Simulation summary

compound; space group; system; functional; result
PbSb2O6-type calcium metaantimonate; P-31m, no. 162; point defect v_Sb, in the growth that favours it most; r2SCAN with HSE06 band edges; "formation energy E_f of the defect with charge 0 for a Fermi level at the top of the valence band 9.16 eV; formation energy E_f of the defect with charge -1 for a Fermi level at the top of the valence band 11.79 eV; formation energy E_f of the defect with charge -2 for a Fermi level at the top of the valence band 15.10 eV; formation energy E_f of the defect with charge -3 for a Fermi level at the top of the valence band 18.79 eV; formation energy E_f of the defect with charge -4 for a Fermi level at the top of the valence band 23.10 eV; formation energy E_f of the defect with charge -5 for a Fermi level at the top of the valence band 28.10 eV"
barium copper oxide (BaCu2O4); Fmmm, no. 69; temperature: 300; DFT-HSE06; "phonon thermal conductivity in the direction of highest conductivity at room temperature from HSE06 Boltzmann transport calculations 35.14 W/m-K; isotropic average of κ_l at room temperature in the absence of isotopic disorder (HSE06 Boltzmann transport calculation) 14.66 W/m-K; four-phonon scattering fraction for heat-carrying phonons at room temperature (BTE, HSE06) 11.4 %; HSE06 BTE mean free path Λ_50 at 50% thermal conductivity accumulation at room temperature 16.2 nm; a-axis lattice thermal conductivity at room temperature (BTE, HSE06) 35.14 W/m-K; b-axis lattice thermal conductivity at room temperature (HSE06, phonon BTE) 3.54 W/m-K"
Y3Ni2Zn9 intermetallic; Immm, no. 71; -; DFT-r2SCAN; "L* (CIELAB colour) 80; CIE a* 3; CIELAB b* 1; colour coordinate C* (CIELAB) 3"
Br6Cs4Ge; R-3c, no. 167; -; r2SCAN+rVV10; "magnitude of e²qQ/h at the Br site 111 MHz; highest nuclear quadrupole resonance frequency of bromine 55.7 MHz"
Y3Mn2Ni7 intermetallic; R-3m, no. 166; -; DFT-r2SCAN; bulk modulus 125 GPa
titanium niobium silicide (TiNb2Si2); P4/mbm, no. 127; -; DFT (LDA); DOS near E_F (about ±0.2 eV) 0.279 states/eV per atom
rhombohedral MoS2(0001) covered by cubic CeO2(111); -; -; r2SCAN+rVV10; "work per unit area to separate the interface into two free surfaces 0.347 J/m2; shortest interatomic distance across the interface 2.98 Å; interface dipole potential -0.0485 eV"
MnSn2; I4/mcm; -; DFT-r2SCAN; bulk modulus 56 GPa
protactinium tin iodide (PaSnI6); C2/m, no. 12; -; r2SCAN+rVV10; "in-plane conduction-band effective mass 2.7 mₑ; electron DOS mass m_de 6.8 mₑ; effective density of states in the conduction band at room temperature 4.4e+20 cm^-3; energy offset of the next same-spin conduction band 0.06 eV; hole density-of-states effective mass 21 mₑ; VB effective density of states at room temperature 2.4e+21 cm^-3"
LiNbO3-type ZnGeO3; R3c; interstitial O; r2SCAN with HSE06 band edges; 300 K emission peak width (FWHM) for capture of a CBM electron by the +1 charge state 0.78 eV
calcium yttrium telluride (CaYTe2); P6_3/mmc, no. 194; -; r2SCAN+rVV10; "density ρ 5.26 g/cm³; decomposition energy (negative if stable) 60 meV atom⁻¹; atomisation energy per atom 4.58 eV atom⁻¹; DOS at the Fermi level 0.31 per eV per atom"
MgHfN2; R-3m; -; revTPSS; volume per atom 11 Å³ per atom
InIrO4; I41md; -; DFT-r2SCAN; "Néel temperature T_N 228 K; mean-field ordering temperature 377 K; Curie–Weiss temperature -428 K; magnon bandwidth 157 meV; fastest spin-wave speed 56 km s⁻¹"
MgCr5S8; I-4m2; -; DFT-HSE06; theoretical E_g (direct) 1.72 eV
Cl2F2KV; Cmmm, no. 65; -; DFT-HSE06; magnitude of the largest V magnetic moment within atomic spheres 1.54 μ_B
Ca3Zn9Al2 intermetallic; Immm, no. 71; -; DFT-r2SCAN; density of states at the Fermi level 0.38 per eV per atom